Simulation summary

NbNiSi4 in F222 by PBE -> volume of the conventional unit cell (Z = 4) 333.4 Å³